Computed values

L21 TiCu₂Al by GGA-PBEsol => unit cell volume 211.4 Å³, number of formula units Z 4
CaTi(BO₃)₂ (R3̄) by r²SCAN => unit-cell volume (hexagonal axes, 30 atoms) 313.5 Å³, volume per atom 10.45 Å³